- CaHfN2 (calcium hafnium nitride) [R-3m, #166]: PET-MAD-S 1.6 (machine-learned potential) ΔE_f -1.9 eV per atom
- Heusler Ru2MnGa [Fm-3m]: MS2 ΔE_f -0.4 eV per atom